DFT results

Formula	Functional	Remark	Total thermal conductivity κ at room temperature [W m⁻¹ K⁻¹]	κ_e at room temperature [W m⁻¹ K⁻¹]	Lattice thermal conductivity at room temperature [W m⁻¹ K⁻¹]
W₀.₅B₀.₂₇Ta₀.₁₅Si₀.₀₈ glass	r²SCAN	a learned potential made the glass; this method failed its lab check	4.57	4.06	0.51